Computed values

| Formula | Symmetry | System | Method | Remark | Result |
|---|---|---|---|---|---|
| RhSe4 | P21/c | - | r2SCAN+rVV10 | - | elastic tensor component C46 -0.9 GPa |
| WRuAl2 | I4/mmm | - | WC | - | average DOS within approximately ±0.2 eV of the Fermi level 0.726 states/eV per atom; Fermi velocity averaged over the Fermi surface 5.149 10⁵ m/s |
| FrReCl6 | C2/c | - | r2SCAN+rVV10 | - | Re-projected spin moment magnitude from a calculation with spin-orbit coupling 1.17 μ_B; net spin magnetisation including spin-orbit coupling 1.94 μB per formula unit |
| chalcopyrite ZnSiN2 | - | - | r2SCAN | - | high-frequency dielectric constant ε∞ (r2SCAN) 4.85 |
| black P | - | N_{P} defect, in the growth regime where the defect forms most readily | r2SCAN+rVV10 with HSE06 band edges | - | formation energy for EF in the middle of the band gap 1.73 eV |
| Ba4AgInI2 | P2/m | - | r2SCAN+rVV10 | - | μ0M 0.021 T; spin polarization at the Fermi level 44 % |
| Y substituting for Ti at the Ti(0001)/4H-SiC(0001) interface | - | impurity sheet density 3.05×10¹⁴ cm⁻² | r2SCAN | the cell has a built-in field; an idealized interface; this method failed its lab check on Si and Ge | ΦBn 0.99 eV; hole Schottky barrier height 1.61 eV |
| Hf3ZrPd4Ge4 | Cm | +0.5% uniaxial deformation along [100] | r2SCAN | - | average DOS within approximately ±0.4 eV of the Fermi level 0.241 states/eV per atom; E_strained − E_unstrained 0.221 meV per atom; σ (uniaxial, tension positive) 0.819 GPa |
| RhTe | P-3m1 | - | PBEsol | - | magnetization M 0.00 μB per atom |
| Ti2Fe3Al | P63/mmc | - | r2SCAN | - | perceptual lightness L* 80; CIELAB a* (+ red, − green) 0.00; b* value 2; CIELAB chroma C* 2 |
| Tb2O2S | P-3m1 | at a temperature of 600 K | r2SCAN | - | lattice contribution to the thermal conductivity parallel to a 8.1 W/(m K); phonon thermal conductivity along b 8.1 W/(m K); lattice thermal conductivity along the c axis 5.5 W/(m K) |
| ThAu2Si2 | I4/mmm | - | r2SCAN | - | Im ε_inter at ħω = 3 eV 17; Im ε_inter at ħω = 5 eV 9.3 |
| Mn3Co8Si5 | Pm-3m | - | r2SCAN | - | atomic volume 10.8 A^3/atom |
| TbIr2Ge2 | P4/nmm | - | r2SCAN | - | ωp 4.02 eV; RMS Fermi velocity 5.00 ×10⁵ m/s; λ × ρ0 16.3 ×10⁻¹⁶ Ω m²; minimum unscreened plasma frequency 2.17 eV; maximum Drude plasma frequency 4.67 eV; resistivity × MFP along the best axis 12.3 ×10⁻¹⁶ Ω m² |
| CdGa4Sb4S | R3m | - | r2SCAN+rVV10 | - | vibrational free energy at 50 K 27 meV per atom; vibrational free energy at 100 K 22 meV per atom; vibrational free energy at 298 K -36 meV per atom; vibrational free energy at 600 K -184 meV per atom; vibrational free energy at 1000 K -440 meV per atom |
| BiI2Br | P1 | - | rVV10 | - | mh* (harmonic average over directions) 1.044 m_e; VRH shear modulus G 6.37 GPa; modulus of elasticity (Hill average) 16.54 GPa; maximum zone-centre vibrational frequency of the computational cell 142.1 cm^-1; mixing energy relative to BiBr3 and BiI3 in the R-3 structure 5.169 meV per atom; Poisson's ratio νH in the Hill approximation 0.297 |
| ScNbMnFe | P42/mmc | (001) biaxial strain, ε∥ = +4.5%, ε⊥ = 0 | PBEsol | - | average nearest-neighbor distance ⟨dNN⟩ 2.716 Å; shortest Mn–neighbor distance in the first coordination shell 2.716 Å; distance from manganese to the furthest atom in its first coordination sphere 2.716 Å |
| SrRhSb2 | Cmcm | 121Sb Mössbauer spectrum | r2SCAN+rVV10 | - | mean isomer shift δ with respect to InSb 0.27 mm/s |
| Nb2Se | P4/nmm | - | LDA (VWN) | - | average DOS within approximately ±0.4 eV of the Fermi level 0.616 states/eV per atom |
| LiAg4 | I4/mmm | - | r2SCAN | - | magnetization M 0.00 μB per atom |
| Ti2Ru3Si | Cmmm | - | r2SCAN | - | Im ε_inter at ħω = 0.5 eV 4.3; Im ε_inter at ħω = 0.75 eV 3.7; Im ε_inter at ħω = 1 eV 10; Im ε_inter at ħω = 1.25 eV 21; Im ε_inter at ħω = 1.5 eV 25; Im ε_inter at ħω = 2 eV 27 |
| Tl3AsO4 | P63 | - | r2SCAN | - | largest phonon frequency in the Brillouin zone 811 cm^-1; maximum longitudinal phonon frequency at the Gamma point 811 cm^-1; DOS-weighted average phonon frequency ωav 260 cm^-1; Debye temperature from the mean phonon frequency 499 K; width of the largest phonon bandgap 288 cm^-1; E_ZPE 48.4 meV per atom |
| (H3O)BePO4 | Pna21 | - | r2SCAN | - | average net Bader charge per Be atom 1.78 e; average net Bader charge per H atom 0.67 e; average net Bader charge per P atom 3.91 e; average net Bader charge per O atom -1.54 e |
| La2Au3Ga | Pmm2 | - | r2SCAN | - | ωp 3.64 eV; RMS Fermi velocity 4.61 ×10⁵ m/s; λ × ρ0 18.9 ×10⁻¹⁶ Ω m²; minimum unscreened plasma frequency 3.08 eV; maximum Drude plasma frequency 3.95 eV; resistivity × MFP along the best axis 16.6 ×10⁻¹⁶ Ω m² |
| Na4Mn3TaS8 | R-3m | - | r2SCAN | - | electric field gradient Vzz at Mn 0.99 ×10²¹ V/m²; Mn quadrupolar asymmetry parameter ηQ 0.69; Mn quadrupolar coupling magnitude 7.87 MHz; highest NQR transition frequency for Mn 2.19 MHz; electric field gradient Vzz at Ta -0.38 ×10²¹ V/m²; Ta quadrupolar asymmetry parameter ηQ 0.56 |
| V12O29 | C2/m | - | Meep, on r2SCAN | - | extinction ratio of the wire grid at 365 nm 9.9 dB; transmission of the wire grid at 365 nm 79 % |
| Ta2NbW | P4/mmm | - | r2SCAN | - | real part of the relative permittivity at 633 nm -1.9; imaginary part of the dielectric constant at a wavelength of 633 nm 14 |
| SrCuAsSe3 | P21/m | - | r2SCAN | - | average net Bader charge per Sr atom 1.50 e; average net Bader charge per Cu atom 0.29 e; average net Bader charge per As atom 0.72 e; average net Bader charge per Se atom -0.84 e |
| CrAsO4 | Cmmm | - | r2SCAN+U | - | elastic tensor component C44 105 GPa; elastic tensor component C55 228 GPa; elastic tensor component C66 56.0 GPa |
| SrAlSi | P-6m2 | - | r2SCAN | - | width of the hyperbolic energy window 0.12 eV; C* value in CIELAB colour space 7; lightness in CIE L*a*b* colour space 67; a* (+ red, − green) -7; b* -3; smallest principal value of ħω_p 3.23 eV |
| Na6CoS4 | P63mc | at a temperature of 300 K | r2SCAN | - | phonon frequency below which 50% of the heat is carried for a grain size of 100 nm 52 cm^-1; phonon frequency below which 90% of the heat is carried for a grain size of 100 nm 153 cm^-1 |
| Rb2SeO3 | P321 | - | r2SCAN | - | electric field gradient Vzz at Se -32.4 ×10²¹ V/m²; Se quadrupolar asymmetry parameter ηQ 0.00; electric field gradient Vzz at O 13.4 ×10²¹ V/m²; O quadrupolar asymmetry parameter ηQ 0.09; O quadrupolar coupling magnitude 8.30 MHz; highest NQR transition frequency for O 2.48 MHz |